According to r²SCAN, AsMn3Ni3P2 (#174) (remark: not the ground state) has a magnetic moment of 10.11 μB per formula unit.
At the GGA-PBEsol level, Co8FeMn10Ni (#139) (remark: another spin order may be lower) shows a magnetic moment per formula unit of 39.81 μB.
At the AM05 level, Fe2IP (#166) (remark: another spin order may be lower) shows a total spin moment per formula unit of 1.98 μB.
According to HSEsol, AgDyTe2 (#113) (remark: 4f moments left out) has a total magnetic moment per formula unit of 0.00 μ_B.